Simulation summary

According to r2SCAN meta-GGA, Zr4CoZn3 [P4/mmm] has a total spin moment per formula unit of 0.00 μB.

At the HSE06+D3 level, Cd5(SH)S4Cl [Pm] shows a total magnetic moment per formula unit of 0.00 μ_B.

According to r2SCAN+U, Gd2CuPo2O6(SO4)2 [P-1] has a total spin moment of 0.00 μB per formula unit.

According to r2SCAN meta-GGA, SrCrO2 [Cmcm] has a total spin moment of 0.00 μB per formula unit.